crystal; symmetry; method; result
CsB2F7; C2; PBE; "unit cell volume 359.2 Å³; number of atoms in the cell 20; volume per atom 17.96 Å³"
CaIrIn; Pnma; r²SCAN; cell volume V (12 atoms) 261.6 Å³
Sn2PtSSe5; P3m1; r2SCAN+rVV10+SOC; unit cell volume (9 atoms) 216.2 Å³
BaScCo3; P3m1; r²SCAN; unit-cell volume (35 atoms) 866.6 Å³
PbGe4S5; I4/mmm; PBEsol; "unit cell volume 415.2 Å³; number of formula units Z 2"
Cd4TeS3; Pm-3m; PET-OMat-S (machine-learned potential); "volume of the unit cell 184.6 Å³; number of formula units Z 1"
Al3BN4; Cm; PBEsol; volume of the conventional unit cell (16 atoms) 148.9 Å³
ordered GaP0.4As0.6; I-4m2; optB86b-vdW; "unit cell volume 441.9 Å³; number of atoms in the cell 20"
ZrRu2Si; Fm-3m; AM05; "unit cell volume 231.5 Å³; number of formula units Z 4; volume per atom 14.47 Å³"
Lu2Au3; I4/mmm; r²SCAN; volume of the unit cell (10 atoms) 205.4 Å³
GdNi2RhB; P4/mmm; r²SCAN; cell volume V (5 atoms) 67.65 Å³
Sr4Rh2Ag; Cm; r²SCAN; "conventional cell volume (28 atoms) 892.4 Å³; volume per atom 31.87 Å³"